Computed values

## TlO₄I in F4̄3m
PBE results
unit-cell volume (24 atoms): 592.8 Å³
volume per atom: 24.70 Å³

## V₃W₃Si₂ in R32
r2SCAN+rVV10 results
unit-cell volume (hexagonal axes): 327.6 Å³
number of atoms in the cell: 24